Calculated properties

Formula & Symmetry & Functional & Result \\
\hline
Ca$_2$Ir$_2$ZnSi & P4mm & revTPSS & volume of the unit cell (6 atoms) 121.1 Å³ \\
MgInF$_5$ & C2/c & DFT-r2SCAN & volume of the unit cell 399.3 Å³; number of formula units Z 4 \\